DFT results

orthorhombic BaCaGeO4 (space group Pnma) by DFT (r2SCAN) -> unit cell volume (Z = 4) 435.7 Å³
orthorhombic Sr3La3Sn4 (space group Amm2) by DFT (r2SCAN) -> unit cell volume (Z = 2) 701.6 Å³, volume per atom 35.08 Å³
half-Heusler HfPdSn by DFT-PBEsol -> unit-cell volume 247.2 Å³, number of atoms in the cell 12
rhombohedral ordered Hg0.25Zn0.75S0.5Te0.5 (space group R3m) by vdW-DF3-opt2 -> cell volume V (hexagonal axes, 24 atoms) 611.1 Å³
rhombohedral MgAl2SiO6 (space group R-3) by DFT (r2SCAN) -> cell volume (hexagonal axes) 266.9 Å³, number of formula units Z 3
orthorhombic SrMg5In6 (space group Cmmm) by PET-OMat-S (machine-learned potential) (remark: doubtful: it relaxed to a cell whose proportions differ from the given one's by over 8%) -> unit-cell volume 608.2 Å³, number of formula units Z 2
rhombohedral La3Co2 (space group R-3c) by DFT (r2SCAN) -> unit cell volume (hexagonal axes) 803.1 Å³, number of atoms in the cell 30
tetragonal PdAgSb4 (space group P4/mmm) by SevenNet-l3i5 (machine-learned potential) -> cell volume 153.8 Å³, number of atoms in the cell 6
tetragonal Li2Cu (space group P4/mmm) by DFT-PBEsol -> cell volume 84.45 Å³, number of atoms in the cell 6
Zr7TiCo2Ag6 (space group I4mm) by EAM (force field) -> volume of the unit cell 606.4 Å³, number of formula units Z 2, volume per atom 18.95 Å³
Ti6Al2P (space group P-62m) by DFT-PBEsol -> cell volume V 142.6 Å³, number of formula units Z 1, volume per atom 15.84 Å³
rhombohedral NaYO2 (space group R-3m) by DFT-PBE -> unit cell volume (hexagonal axes, Z = 3) 169.4 Å³